First-principles data

* SrLi4Se2I2 (space group P4/mmm): PBE+D3 conventional cell volume 247.5 Å³, number of atoms in the cell 9
* Al3ScC3 (space group P6_3/mmc): GGA-PBEsol conventional cell volume (Z = 2) 161.2 Å³